With DFT (r2SCAN), we obtain for Pd9Pt2Sb (P4/mmm) a states at Fermi level with spin-orbit coupling of 1.22 per eV per atom. Calculations on MgIr4Ge6 (I-42m) with DFT (r2SCAN) yield a states at Fermi level with spin-orbit coupling of 0.13 per eV per atom. Calculations on Cu5Au6Zn (P2/m) with DFT (r2SCAN) yield a states at Fermi level with spin-orbit coupling of 0.29 per eV per atom. Calculations on Sr$_{2}$NiIrIn$_{4}$ (Amm2) with DFT (r2SCAN) yield a states at Fermi level with spin-orbit coupling of 0.48 per eV per atom. Calculations on LaAgAuSi$_{2}$ (I$\bar{4}$m2) with DFT (r2SCAN) yield a states at Fermi level with spin-orbit coupling of 0.25 per eV per atom. Calculations on MnNi$_{4}$Sn (C2/m) with DFT (r2SCAN) yield a states at Fermi level with spin-orbit coupling of 0.51 per eV per atom. With DFT (r2SCAN), we obtain for MgRh$_{4}$Sn$_{6}$ (I$\bar{4}$2m) a states at Fermi level with spin-orbit coupling of 0.24 per eV per atom. With DFT (r2SCAN), we obtain for Mg$_{2}$RuIrP$_{2}$ (Ibam) a states at Fermi level with spin-orbit coupling of 0.32 per eV per atom and a cohesive energy with spin-orbit coupling of 4.37 eV/atom. Calculations on Nb$_{2}$RhIr (P4/mmm) with DFT (r2SCAN) yield a states at Fermi level with spin-orbit coupling of 0.79 per eV per atom and a cohesive energy with spin-orbit coupling of 6.61 eV/atom. Calculations on La$_{6}$Ir$_{2}$Pt (P$\bar{3}$1m) with DFT (r2SCAN) yield a states at Fermi level with spin-orbit coupling of 0.80 per eV per atom and a cohesive energy with spin-orbit coupling of 5.26 eV/atom. Calculations on YSn$_{2}$ (Cmcm) with DFT (r2SCAN) yield a states at Fermi level with spin-orbit coupling of 0.40 per eV per atom. Calculations on HfNbGa$_{2}$ (Amm2) with DFT (r2SCAN) yield a states at Fermi level with spin-orbit coupling of 0.49 per eV per atom.